Computed values

Q: What does r2SCAN give for the (100) surface of Hf3NiGe2 (Pnma) (5.3 Å film)?
A: The E_surf is 1.97 J/m^2.

Task: estimate the r2SCAN result for a tetragonal ordered CuGa0.5Al0.5Te2(100) slab (I-4).
Answer: E_surf 0.70 J/m^2

Q: What does r2SCAN give for a rhombohedral RbB2AsO6(0001) slab (R-3)?
A: The E_surf is 0.46 J/m^2.

Q: What does r2SCAN give for an orthorhombic Zn3CrN4(120) slab (Pmn21) (no spin)?
A: The E_surf is 1.13 J/m^2.

Q: What does r2SCAN give for an orthorhombic Ca2PN3(010) slab (Cmce) (terminated by Ca over N)?
A: The E_surf is 0.89 J/m^2.

Q: What does r2SCAN give for a monoclinic Sc2WC2(010) slab (C2/c)?
A: The E_surf is 2.04 J/m^2.

Task: estimate the PBEsol result for the (10-14) surface of Ti2VMo2C4 (P-3m1).
Answer: E_surf 2.17 J/m^2

Q: What does r2SCAN give for a tetragonal Hf3Ge(001) slab (P42/n)?
A: The E_surf is 1.97 J/m^2.

Task: estimate the PET-OMat-S (machine-learned potential) result for a triclinic InSb2Se(010) slab (P-1) (20.9 Å film).
Answer: E_surf 0.02 J/m^2

Q: What does r2SCAN give for a rhombohedral Sr3SnN3(01-12) slab (R-3)?
A: The E_surf is 0.73 J/m^2.

Task: estimate the r2SCAN+rVV10 result for a monoclinic Ag3SeF2(10-2) slab (P21/c).
Answer: E_surf 0.47 J/m^2

Q: What does r2SCAN give for a monoclinic RbGaCr2O8(001) slab (C2/m) (terminated by a half layer of Rb over O)?
A: The E_surf is 0.30 J/m^2.

Task: estimate the r2SCAN result for a tetragonal ordered Ba0.5Sr0.5TiO3(001) slab (I4mm) (remark: may be polar).
Answer: E_surf 1.32 J/m^2

Task: estimate the r2SCAN result for a tetragonal RhGa4(110) slab (P-421c) (10.5 Å film) (remark: doubtful: the cells may differ in a second way, such as a distortion that only some of them made, so their differences needn't come from the stated change).
Answer: E_surf 0.72 J/m^2

Task: estimate the r2SCAN result for a tetragonal Ag2MnSiS4(110) slab (I-4).
Answer: E_surf 0.59 J/m^2

Task: estimate the r2SCAN result for the (01-12) surface of LiSrLa3ZnSb2O12 (R3).
Answer: E_surf 1.11 J/m^2

Task: estimate the r2SCAN result for an orthorhombic HfZrO(201) slab (Cmmm) (remark: perhaps lowered by a distortion).
Answer: E_surf 1.56 J/m^2

Task: estimate the r2SCAN result for an orthorhombic MoMn2C(120) slab (Pnma).
Answer: E_surf 2.34 J/m^2

Q: What does r2SCAN give for the (103) surface of MnIrAl2 (P4/mmm)?
A: The E_surf is 1.78 J/m^2.

Q: What does r2SCAN give for a rhombohedral PbSc3Te6(0001) slab (R-3)?
A: The E_surf is 0.15 J/m^2.

Task: estimate the r2SCAN result for a double perovskite Pb2MgTeO6(111) slab (Fm-3m) (terminated by a half layer of Mg over PbO3).
Answer: E_surf 0.92 J/m^2

Q: What does r2SCAN give for an orthorhombic ZrRhP(210) slab (Pnma) (terminated by P over Zr)?
A: The E_surf is 1.69 J/m^2.

Q: What does r2SCAN give for the (11-22) surface of Mg3BeGa5 (P321)?
A: The E_surf is 0.90 J/m^2.

Q: What does r2SCAN give for a trigonal Na3InCl6(0001) slab (6.2 Å film)?
A: The E_surf is 0.20 J/m^2.

Task: estimate the r2SCAN+rVV10 result for the (10-12) surface of Y4AlN3 (P63/mmc).
Answer: E_surf 1.63 J/m^2

Task: estimate the r2SCAN+rVV10 result for a cubic Ti2ReOs(210) slab (Fm-3m).
Answer: E_surf 3.67 J/m^2

Q: What does r2SCAN+rVV10 give for a rhombohedral Pb4SnTe5(10-14) slab (R-3m)?
A: The E_surf is 0.41 J/m^2.

Task: estimate the BEEF-vdW result for a rhombohedral ordered Cd0.2Hg0.2Zn0.6Te(11-20) slab (R3m) (8.8 Å film) (remark: doubtful: it includes the strain energy of another functional's geometry).
Answer: E_surf 0.20 J/m^2

Task: estimate the r2SCAN+rVV10 result for a monoclinic Hg5Cd12GeSe6S12(010) slab (Cm).
Answer: E_surf 0.35 J/m^2

Q: What does LDA give for a tetragonal Y5Sn3(101) slab (I4/mcm) (5.4 Å film) (remark: doubtful: it includes the strain energy of another functional's geometry)?
A: The E_surf is 1.15 J/m^2.

Q: What does r2SCAN give for a monoclinic Mg2SbN(10-1) slab (P2/m) (remark: perhaps lowered by a distortion)?
A: The E_surf is 0.51 J/m^2.

Q: What does r2SCAN give for a cubic K3Pt4Pb4(211) slab (I-43m)?
A: The E_surf is 0.57 J/m^2.